DFT results

- Sr3CaHg2Ge2 (space group P-4m2): SCAN unit cell volume (8 atoms) 225.5 Å³
- hcp nickel (space group P63/mmc, No. 194): EAM (force field) unit cell volume (2 atoms) 21.90 Å³
- AlNaSTe (space group I212121, No. 24): PET-OMAD-S (machine-learned potential) volume of the conventional unit cell 429.6 Å³, number of formula units Z 4, volume per atom 26.85 Å³
- YSi2TaS8 (space group I-4m2): r²SCAN cell volume V 513.8 Å³, number of atoms in the cell 24, volume per atom 21.41 Å³
- Co2NiSi2Ti (space group P21/m, No. 11): GGA-PBEsol unit cell volume 139.3 Å³, number of atoms in the cell 12, volume per atom 11.61 Å³
- CdHg2S2Te2Zn (space group P3m1, No. 156): PET-OMat-S (machine-learned potential) volume of the conventional unit cell 477.5 Å³, number of atoms in the cell 16
- NiAl (space group Pmmn): MEAM (force field) unit cell volume 147.0 Å³, number of formula units Z 6
- B2GeOs5Ta2 (space group P4/mbm, No. 127): GGA-PBEsol unit-cell volume 257.2 Å³, number of atoms in the cell 20, volume per atom 12.86 Å³